Calculations on the potassium chromium uranium telluride K3Cr2UTe6 [C2/m] with HSE06 yield a computed electronic band gap of 0.4 eV.

With HSE06, we obtain for the titanium vanadium silicide Ti2V3Si4 [P21/c] a computed electronic band gap of 0.0 eV.

Calculations on TaMn4Al3 intermetallic [P4/mmm] with SOGGA yield a computed electronic band gap of 0.0 eV.

With RS-DDH, we obtain for WKCsO2F4 [Cm] (under biaxial strain of +3% in the (001) plane) a computed electronic band gap of 7.0 eV.

Calculations on the copper nickel hydride CuNiH3 [Pm-3m] (at the lattice parameters of LiNiH3) with r²SCAN+rVV10 yield a computed electronic band gap of 0.0 eV.

With HSE06, we obtain for the calcium bismuth manganese oxide CaBiMn2O6 [Pmn21] a computed electronic band gap of 0.0 eV.

Calculations on MoGaO4 [I41md] with r2SCAN yield a computed electronic band gap of 0.8 eV.

Calculations on the sodium copper oxide NaCuO [I4/mmm] with DD-r²SCANH with spin-orbit coupling yield a computed electronic band gap of 3.3 eV.